Within vdW-DF-cx, ZrMoO4 (C2/m) is found to have a unit-cell volume (24 atoms) of 273.4 Å³.

Within PET-OMAD-S (machine-learned potential), W3Si5Ge (C2) is found to have a unit-cell volume (Z = 2) of 244.6 Å³.

CuNiO2 (I4_122) was studied in DFT-HSE06, where its unit-cell volume (Z = 4) equals 164.0 Å³.

Within r2SCAN+rVV10, BiRe2O6 (C2/c) is found to have a unit-cell volume (36 atoms) of 433.4 Å³.

Within DFT (LDA), Li3Sb (Fm-3m) is found to have a unit-cell volume (16 atoms) of 262.9 Å³ and a volume per atom of 16.43 Å³.

HfTi4W5 (P4/mmm) was studied in SevenNet-0 (machine-learned potential), where its unit-cell volume equals 164.3 Å³, its number of formula units Z equals 1 and its volume per atom equals 16.43 Å³.

Sr2ZnSiS5 (Cc) was studied in DFT-r2SCAN, where its unit-cell volume (36 atoms) equals 870.8 Å³.

Within DFT-PBE, TiTaOs2 (Cmmm) is found to have a unit-cell volume of 496.0 Å³, a number of formula units Z of 8 and a volume per atom of 15.50 Å³.

Within DFT-PBEsol, Al2Se2Te (Immm) is found to have a unit-cell volume of 235.6 Å³ and a number of formula units Z of 2.

Within r2SCAN+D4, Sb3AsTe6 (P21/m) is found to have a unit-cell volume (Z = 2) of 679.0 Å³.

ZrPtGe2 (P4/nmm) was studied in MACE-MPA-0 (machine-learned potential), where its unit-cell volume equals 141.2 Å³, its number of atoms in the cell equals 8 and its volume per atom equals 17.65 Å³.

Within DFT-PBE, Mo2N (R-3m) is found to have a unit-cell volume (hexagonal axes, Z = 3) of 109.8 Å³.

Within DFT-r2SCAN, Ca3Sb2P (P-62m) is found to have a unit-cell volume (12 atoms) of 357.0 Å³ and a volume per atom of 29.75 Å³.

Ta2RuCN2 (Pm) was studied in PET-OMAD-S (machine-learned potential), where its unit-cell volume equals 67.41 Å³, its number of atoms in the cell equals 6 and its volume per atom equals 11.24 Å³.

Within DFT-PBEsol, Fe5Pt4Pd (P2/m) is found to have a unit-cell volume (10 atoms) of 133.7 Å³.

Within PBE+D3(BJ), MgSiN2 (R-3m) is found to have a unit-cell volume (hexagonal axes, Z = 3) of 101.0 Å³.